## Ti3V3Pt2 in R32, no. 155
DFT (r2SCAN) results
average Bader volume of Ti: 10.4 Å³
average Bader volume of V: 12.4 Å³
average Bader volume of Pt: 24.9 Å³

## α-Al2O3, vacancy–carbon defect pair (V_{O}–C_{Al})
hybrid DFT (HSE06) results
remark: C_Al–v_O(-2) can rearrange into a lower defect; C_Al–v_O can rearrange into a lower defect
metastable (2-/3-) charge transition level above the VBM: 7.06 eV
metastable (2-/3-) charge transition level below the CBM: 1.05 eV

## LaBi2Sb in P4/mmm, no. 123
r2SCAN+rVV10 results
avg. Bader charge (La): 1.47 e
avg. Bader charge (Bi): -0.37 e
avg. Bader charge (Sb): -0.73 e

## TiAgNiGa in F-43m, no. 216
RPA@r2SCAN results
heat of formation: -0.22 eV atom⁻¹

## V2CoNiSi2 in P-6m2, 1 + 1 superlattice
DFT (r2SCAN) results
average DOS within approximately ±0.4 eV of the Fermi level: 0.913 states/eV per atom

## ordered In0.875Al0.125P in F-43m, no. 216
SCAN results
calculated lowest direct bandgap: 1.216 eV

## Sc3Ni8Rh in R3m, no. 160
DFT (r2SCAN) results
Vzz at the Rh nucleus: 0.41 ×10²¹ V/m²
ηQ(Rh): 0.00

## La2Rh3Al9 in Cmcm, no. 63
DFT (r2SCAN) results
nearest-neighbour Rh–Al distance: 2.61 Å
nearest-neighbour La–Al distance: 3.11 Å

## Ta2C(01−11) (anti-CdI2 type) covered by Tl(0001)
r2SCAN+rVV10 results
W_sep: 1.74 J m-2
work of adhesion (lesser of the work of separation and twice the metal surface energy): 0.94 J m-2
angle of contact: 0 deg
interface distance d_int: 2.53 Å

## BiPO4(0001)/RbLuSe2(0001) interface
r2SCAN+rVV10 results
W_sep: 0.55 J m-2
minimum atom–atom distance between film and substrate: 2.75 Å
interface dipole (ID): 3.79 eV

## Sc2MgRu in P4/mmm, no. 123
DFT (r2SCAN) results
real permittivity ε′ at 633 nm: -1.5
imaginary part of the dielectric constant at a wavelength of 633 nm: 19

## Ti3Sn in Pm-3m, no. 221
DFT (PBEsol) results
wavenumber of the lowest-lying optical phonon at the Brillouin zone centre (negative if imaginary): 165.1 cm-1

## beta-GaAlO3, nitrogen substituting for oxygen (N_{O}), lattice site 4i, frac. coords [0.5, 0, 0.24]
hybrid DFT (HSE06) results
0–0 transition energy for hole capture starting from charge state -1: 3.05 eV
reorganization energy for hole capture by the q = -1 defect: 1.16 eV
mean phonon energy ħω for hole capture at q = -1: 70 meV
lower limit of the Huang-Rhys parameter for hole capture at q = -1: 16.5
classical activation barrier to radiationless hole capture at a centre of charge -1: 0.77 eV
emission maximum assuming radiative hole capture by a center of charge -1: 1.89 eV

## ZnFeSnO4 in P4122
r2SCAN+U results
Fe spin moment magnitude (with SOC): 3.34 μ_B

## CoIrPt in I4mm
DFT (r2SCAN) results
Co spin moment magnitude (with SOC): 2.07 μ_B
Ir spin moment magnitude (with SOC): 0.41 μ_B
Pt spin moment magnitude (with SOC): 0.17 μ_B

## Hf3Si2 in P4/mbm, no. 127
optB86b-vdW results
magnetic moment: 0.00 μ_B/atom

## Mg2GeZnO4 in Pmm2, no. 25
r2SCAN+rVV10 results
wavenumber of the lowest-lying optical phonon at the Brillouin zone centre (negative if imaginary): -261.5 cm-1

## C22H16CoN14S2 in P-1, no. 2
r2SCAN+rVV10 results
hole effective density of states (Nv) at room temperature: 5.2e+20 cm⁻³
valence-band separation Ev1 − Ev2 within the VBM spin channel: 0.12 eV
energy spacing ΔE between the α- and β-spin valence-band tops: 0.62 eV

## SrAgBiTe3 in P2_1/m, no. 11
DFT (r2SCAN) results
bandgap (r2SCAN, SOC not included): 1.04 eV

## Ba3AgSn3 in C2/m
DFT (r2SCAN) results
ρλ product along the least favorable axis: 128 ×10⁻¹⁶ Ω m²

## HfGeO4 in I4_1/amd, no. 141
DFT (LDA) results
CBM effective mass: 0.46 m0

## Y5Ni2Bi in I4/mcm
DFT (r2SCAN) results
heat of formation: -0.48 eV atom⁻¹

## Sr3SnTe4 in P4/mmm, no. 123
r2SCAN+rVV10 results
n-type DOS effective mass: 0.55 m0
effective conduction band density of states (300 K): 1e+19 cm⁻³
gap to the next-higher conduction band: 0.18 eV
mh*: 0.16 m0
m*_DOS,h: 0.78 m0
hole effective density of states (Nv) at room temperature: 1.7e+19 cm⁻³

## NiNb2O6 in Pbcn, no. 60
BEEF-vdW results
remark: in its own antiferromagnetic order
magnetic moment: 0.00 μ_B/atom